Crystal; Space group; System; Theory; Calculated energy band gap [eV]; observed
NiPtMoV; Pmmm; -; HSEsol; 0.00; -
tetragonal sodium tantalate; P4/mbm; -; HSE06; 3.79; NaTaO3 (perovskite): band gap = 4.0 eV (undoped photocatalyst)
Ir2RuSi2; P-3m1; -; r2SCAN; 0.00; -
Al2Be6O9; P-31m; -; HSE06; 8.75; -
AgCe2S4; Fdd2; -; HSE06; 0.00; -
C10H14Cl2N10O; P2/c; -; HSE06; 4.45; -
PaLi5Se5; C2/m; -; HSE06; 2.44; -
Ag4CaP2; R-3m; -; HSE06; 0.00; -
Nb3ZrO6; R-3; -; GW (G0W0@r2SCAN); 1.95; -
MgEuCsTe3; Cmcm; -; r2SCAN+rVV10; 0.00; -
Ba5Nb2Ta2O15; P-3m1; randomly mixed alloy; HSE06; 4.25; -
Ca5Sr3N4Se; Cm; -; WC; 0.33; -
Ni2TaZn; P4/mmm; -; MS2; 0.00; -
Al3Ga2P2As3; Cm; -; B1WC; 2.18; -
NpAgLiCl6; P-31c; -; HSE06; 3.08; -
PuCa2Br6; R-3; -; HSE06; 1.73; -
BaGeS2O8; R-3m; -; HSE06; 5.22; -
SnAuAgBaSe4; C2; -; r2SCAN+rVV10; 0.50; -
BaY0.5La1.5PdO5; P4/mbm; randomly mixed alloy; HSE06; 4.17; -
RbK2AgO; P4/mmm; -; HSE06; 1.16; -
Zr2N2O; I4/mmm; +2% (100) biaxial strain; HSE06; 2.88; -
AgBaI5Br; P1; -; r2SCAN; 0.00; -
C8H10FNO4; C2; -; r2SCAN+rVV10; 4.91; -
TlAgS2; P-1; no spin; r2SCAN; 1.09; TlAgS2 (phase not stated): band gap = 1.1 eV